Calculations on monoclinic SiBiP (space group Pc) with r2SCAN+rVV10 yield a unit-cell volume (6 atoms) of 149.0 Å³.
With optPBE-vdW, we obtain for hexagonal Mo2P3 (space group P-6m2) a unit-cell volume (Z = 1) of 79.77 Å³.
With r²SCAN, we obtain for orthorhombic Pt3Ge2 (space group Pnma) a unit-cell volume of 644.4 Å³ and a number of formula units Z of 8.
Calculations on orthorhombic Al3As2Sb (space group Imm2) with PET-OMat-S+D3(BJ) (machine-learned potential) yield a unit-cell volume (Z = 2) of 297.0 Å³.